DFT results

Ba2Rh2Zn (space group Immm, #71) by LDA (remark: doubtful: it includes the strain energy of another functional's geometry) -> E − E(R-3m) -118.6 meV/atom